compound & space group & functional & L* value & redness (a*) & CIELAB yellow-blue coordinate b* & C* value in CIELAB color space \\
\hline
La₂ScRh₃As₄ & P4̄m2 & DFT-r2SCAN & 70 & 0.00 & -1 & 1 \\